Simulation summary

RbKZrCl6 (I-4) by r2SCAN meta-GGA -> volume of the unit cell 526.7 Å³, number of formula units Z 2
rock-salt ThC (Fm-3m) by vdW-DF-cx -> volume of the unit cell (8 atoms) 149.8 Å³
cubic MgCuPdZn (F-43m) by MACE-MPA-0 (machine-learned potential) -> volume of the unit cell (16 atoms) 236.5 Å³
rhombohedral Pb2Cd2S3Te (R3m) by PET-OMat-S (machine-learned potential) -> volume of the unit cell (hexagonal axes) 783.1 Å³, number of atoms in the cell 24
hexagonal BaSb2 (P6/mmm) by PET-MAD-S 1.6 (machine-learned potential) -> volume of the unit cell 110.1 Å³, number of formula units Z 1, volume per atom 36.71 Å³
LiNbO3-type LiTaO3 by r2SCAN meta-GGA (remark: doubtful: the cell isn't fully relaxed) -> volume of the unit cell (hexagonal axes, 30 atoms) 316.1 Å³
Si5Ge2Sn3 (R3m) by DFT-LDA -> volume of the unit cell (hexagonal axes) 705.9 Å³, number of formula units Z 3, volume per atom 23.53 Å³
monoclinic BaSeP2O8 (C2/m) by BLYP+D3 -> volume of the unit cell 341.6 Å³, number of atoms in the cell 24
MgZnS2 (P-4m2) by PET-OMAD-S (machine-learned potential) -> volume of the unit cell 83.38 Å³, number of atoms in the cell 4
monoclinic KLuP2S6 (P2_1) by r2SCAN meta-GGA -> volume of the unit cell 474.4 Å³, number of formula units Z 2
cubic Zn2VO4 (Fd-3m) by SOGGA -> volume of the unit cell 586.0 Å³, number of formula units Z 8
orthorhombic HfAuAl (Amm2) by HSEsol -> volume of the unit cell (Z = 2) 106.0 Å³, volume per atom 17.67 Å³